First-principles data

| crystal | space group | theory | max. atomic moment [Bohr magnetons] | J_s [T] | magnitude of the spin polarization at the Fermi level [%] | ferromagnetic stabilization energy relative to the lowest competing magnetic order [meV per magnetic atom] |
|---|---|---|---|---|---|---|
| FeCo8 | I4/mmm | r2SCAN meta-GGA | 2.94 | 2.07 | 59 | 175 |